{"formula": "CaHgCl2", "sg": "R-3m", "xc": "r²SCAN+rVV10", "unit cell volume (hexagonal axes, Z = 3) [Å³]": 369.8}
{"formula": "wurtzite mercuric telluride", "xc": "PET-OMAD-S (machine-learned potential)", "unit cell volume (Z = 2) [Å³]": 138.5}
{"formula": "AlB2-type tantalum diboride", "sg": "P6/mmm", "xc": "DFT (LDA)", "unit cell volume [Å³]": 26.59, "number of formula units Z": 1, "volume per atom [Å³]": 8.864}
{"formula": "DyZrP2", "sg": "R-3m", "xc": "DFT-r2SCAN", "unit cell volume (hexagonal axes) [Å³]": 244.1, "number of formula units Z": 3}
{"formula": "CdZnS2", "sg": "R3m", "xc": "PET-OMAD-S (machine-learned potential)", "unit cell volume (hexagonal axes) [Å³]": 525.8, "number of formula units Z": 6}
{"formula": "Ca5P9", "sg": "Fdd2", "xc": "DFT-r2SCAN", "unit cell volume (112 atoms) [Å³]": 2442, "volume per atom [Å³]": 21.80}
{"formula": "Ba4NI4Cl", "sg": "I222", "xc": "r²SCAN+rVV10", "unit cell volume (20 atoms) [Å³]": 800.6}
{"formula": "CsCe2Se5", "sg": "Cmcm", "xc": "r²SCAN+rVV10", "unit cell volume (32 atoms) [Å³]": 1021, "volume per atom [Å³]": 31.92}
{"formula": "ZrV2H4", "sg": "I41/a", "xc": "MACE-MPA-0 (machine-learned potential)", "unit cell volume [Å³]": 237.1, "number of atoms in the cell": 28}
{"formula": "BiTa7O19", "sg": "P-6c2", "xc": "r²SCAN+rVV10", "unit cell volume [Å³]": 668.5, "number of formula units Z": 2}
{"formula": "titanium(II) sulfide", "sg": "I4_1md", "xc": "MACE-MPA-0 (machine-learned potential)", "unit cell volume [Å³]": 118.5, "number of formula units Z": 4}
{"formula": "Cu2HgSiSe4", "sg": "C2", "xc": "PET-OMAD-S (machine-learned potential)", "unit cell volume (16 atoms) [Å³]": 354.0, "volume per atom [Å³]": 22.12}